DFT results

| Compound | Space group | Method | Remark | Result |
|---|---|---|---|---|
| manganese thiophosphate | C2/m, No. 12 | MS2 | - | volume of the unit cell 436.6 Å³; number of atoms in the cell 20 |
| AuGaO2 | P63/mmc | DFT-PBE | - | volume of the unit cell 100.4 Å³; number of formula units Z 2 |
| simple cubic elemental tin | - | DFT-PBE | - | volume of the unit cell (1 atom) 29.53 Å³; volume per atom 29.53 Å³ |
| Ru2 W1 Zn1 | Fm-3m, No. 225 | DFT-r2SCAN | - | volume of the unit cell (Z = 4) 224.5 Å³ |
| Au1 Na1 Te1 | Pnma, No. 62 | r²SCAN+rVV10 | - | volume of the unit cell (Z = 4) 328.9 Å³ |
| Al4 Au1 Cu1 Hf6 | I4/mmm, No. 139 | HSEsol | - | volume of the unit cell 433.4 Å³; number of atoms in the cell 24; volume per atom 18.06 Å³ |
| Gd5Bi3 | P63/mcm | DFT-r2SCAN | - | volume of the unit cell 483.4 Å³; number of atoms in the cell 16 |
| Al3 Ga1 In2 Sb6 | Cm, No. 8 | DFT-PBEsol | - | volume of the unit cell (24 atoms) 740.6 Å³ |
| Ca1 Ge3 La3 Li1 | P-31m, No. 162 | DFT-r2SCAN | - | volume of the unit cell 456.6 Å³; number of formula units Z 2; volume per atom 28.54 Å³ |
| Au5 H2 Rb7 | Immm, No. 71 | DFT-r2SCAN | - | volume of the unit cell (28 atoms) 920.1 Å³ |
| antifluorite dipotassium hexachloropalladate | - | r²SCAN+rVV10 | - | volume of the unit cell (36 atoms) 891.0 Å³ |
| Ag1 Al5 Co2 Cu2 | Cm, No. 8 | EAM (force field) | doubtful: it relaxed to a cell whose proportions differ from the given one's by over 8% | volume of the unit cell 312.9 Å³; number of atoms in the cell 20 |
| Ni3 Pt1 V6 | Amm2, No. 38 | PET-OMat-S (machine-learned potential) | - | volume of the unit cell 254.0 Å³; number of formula units Z 2; volume per atom 12.70 Å³ |
| Ge1 P2 Pb1 | I-42d, No. 122 | DFT-PBEsol | - | volume of the unit cell 367.3 Å³; number of formula units Z 4 |
| Cs1 Lu1 O2 | P63/mmc, No. 194 | r²SCAN+rVV10 | - | volume of the unit cell 139.0 Å³; number of formula units Z 2 |
| Cu1 F6 Ga1 Li2 | Pnnm, No. 58 | r²SCAN+D4 | - | volume of the unit cell (20 atoms) 212.6 Å³ |
| N4 Ti1 V1 W2 | Amm2, No. 38 | DFT-PBEsol | - | volume of the unit cell (Z = 2) 151.1 Å³; volume per atom 9.446 Å³ |
| Cs1 K1 S2 Se1 Ti1 | C2/m, No. 12 | r²SCAN+rVV10 | - | volume of the unit cell (24 atoms) 776.2 Å³ |
| Al1 Sb1 Te4 Zn4 | I-4, No. 82 | DFT-r2SCAN | - | volume of the unit cell 578.2 Å³; number of atoms in the cell 20; volume per atom 28.91 Å³ |
| Mn2 Pt3 | I4/mmm, No. 139 | DFT-PBEsol | not the ground state | volume of the unit cell (Z = 2) 143.9 Å³; volume per atom 14.39 Å³ |
| Cd3ZnS3Se | P4/mmm | PET-MAD-S 1.6 (machine-learned potential) | - | volume of the unit cell (8 atoms) 160.2 Å³ |
| Nb2 Ru1 Ta1 | F-43m, No. 216 | DFT-r2SCAN | - | volume of the unit cell 265.6 Å³; number of atoms in the cell 16 |
| Cd1 Ga1 Li1 Se4 Zn1 | I-4, No. 82 | DFT-HSE06 | - | volume of the unit cell (16 atoms) 394.8 Å³ |
| CsOs2O6 | Fd-3m | r²SCAN+rVV10 | - | volume of the unit cell (Z = 8) 1037 Å³ |
| Ge1 O4 Si1 | Cmmm, No. 65 | DFT (LDA) | - | volume of the unit cell 100.2 Å³; number of formula units Z 2 |
| Hg1 Mg1 S2 | P-4m2, No. 115 | DFT-HSE06 | - | volume of the unit cell 96.92 Å³; number of formula units Z 1; volume per atom 24.23 Å³ |
| Ge2 Ni2 Sm1 | I4/mmm, No. 139 | CHGNet 0.3.0 (machine-learned potential) | - | volume of the unit cell 166.2 Å³; number of formula units Z 2 |
| Mg1 Mn1 | Pm-3m, No. 221 | DFT-PBEsol | not the ground state | volume of the unit cell 32.77 Å³; number of formula units Z 1; volume per atom 16.38 Å³ |
| As2 Co2 Eu1 | I4/mmm, No. 139 | DFT-r2SCAN | - | volume of the unit cell 168.2 Å³; number of atoms in the cell 10 |
| Ag1 Pt3 | Pm-3m, No. 221 | DFT-r2SCAN | - | volume of the unit cell 62.67 Å³; number of formula units Z 1 |
| FePd4Mn4 | C2/m | DFT-PBEsol | not the ground state | volume of the unit cell 252.0 Å³; number of formula units Z 2; volume per atom 14.00 Å³ |
| Fe2 Pd1 Ti1 | P4mm, No. 99 | MACE-MPA-0 (machine-learned potential) | - | volume of the unit cell 54.85 Å³; number of formula units Z 1; volume per atom 13.71 Å³ |